At the r²SCAN level, NaCl-type tin antimonide shows a volume of the conventional unit cell (Z = 4) of 231.2 Å³ and a volume per atom of 28.90 Å³.
According to AM05, Ag₂BaS₄Si [I-42m] has a volume of the conventional unit cell of 360.5 Å³, a number of atoms in the cell of 16 and a volume per atom of 22.53 Å³.
According to r2SCAN+rVV10, CdI₆Pb₂ [C2/m] has a volume of the conventional unit cell (18 atoms) of 730.5 Å³.
At the r²SCAN level, Sr4GeS5 [I4/m] shows a volume of the conventional unit cell (Z = 2) of 525.1 Å³.
At the r²SCAN level, V4ZnSi3 [I4/mmm] shows a volume of the conventional unit cell of 205.8 Å³, a number of atoms in the cell of 16 and a volume per atom of 12.86 Å³.
At the r2SCAN+rVV10 level, CdGa₂S₂Se₂ [C2] shows a volume of the conventional unit cell (Z = 2) of 334.7 Å³.
According to r2SCAN+D3(BJ)-ATM, Al₂K₂O₇Sb₂ [P-3m1] has a volume of the conventional unit cell of 219.6 Å³ and a number of formula units Z of 1.
According to r2SCAN+U, RbAgMnF6 [F-43m] has a volume of the conventional unit cell (Z = 4) of 589.7 Å³ and a volume per atom of 16.38 Å³.
At the optB88-vdW level, tristrontium diarsenide [Immm] shows a volume of the conventional unit cell (10 atoms) of 396.9 Å³.
According to rev-vdW-DF2, S₂Se₂TiZr [C2/m] has a volume of the conventional unit cell of 261.0 Å³ and a number of formula units Z of 2.
According to PBEsol, ordered Cd₀.₅Hg₀.₅Se₀.₅Te₀.₅ [Pmm2] has a volume of the conventional unit cell of 125.8 Å³ and a number of atoms in the cell of 4.
According to HSE06, alpha-GaAsO4 [P3121] has a volume of the conventional unit cell (Z = 3) of 257.8 Å³.
According to revPBE, zinc-blende indium monophosphide has a volume of the conventional unit cell (Z = 4) of 218.4 Å³.
At the r²SCAN level, Sc2SiSe [I41/amd] shows a volume of the conventional unit cell of 328.5 Å³, a number of formula units Z of 4 and a volume per atom of 20.53 Å³.
According to r2SCAN+D3(BJ), KO₂Y [P6₃/mmc] has a volume of the conventional unit cell (8 atoms) of 126.5 Å³.
At the r2SCAN+rVV10 level, CdSiN2 [Pna21] shows a volume of the conventional unit cell of 188.2 Å³ and a number of atoms in the cell of 16.